Computed values

At the r2SCAN level, a (2 4 -1) slab of monoclinic Mo15N16 (space group Cm) shows a r2SCAN E_ad(CO) of -1.72 eV.